First-principles data

When Pnnm In4Te3(010) on C2/c Li3TaO4(001) is calculated with r2SCAN+rVV10 with HSE06 band edges, the valence band step from Li$_3$TaO$_4$ to In$_4$Te$_3$ is 4.37 eV and the conduction band step from Li$_3$TaO$_4$ to In$_4$Te$_3$ is -1.32 eV. When Pnma GeSe(100) deposited on R-3m CdCN$_2$(11-20) is calculated with r2SCAN+rVV10 with HSE06 band edges, the valence band step from CdCN$_2$ to GeSe is 0.434 eV and the conduction band step from CdCN$_2$ to GeSe is -1.83 eV.